## C13H12ClNO3S (P-1)
r²SCAN+rVV10 results
occupation n_2p per N atom: 3.7
occupied N 2p band centre relative to the VBM: -5.60 eV
occupation n_3p per S atom: 1.5
occupied S 3p band centre relative to the VBM: -7.83 eV
occupation n_3p per Cl atom: 5.1
occupied Cl 3p band centre relative to the VBM: -3.47 eV

## RhTe6I3 (R-3c)
r²SCAN+rVV10 results
remark: without LO-TO splitting
highest-frequency Γ mode without LO–TO splitting: 202 cm^-1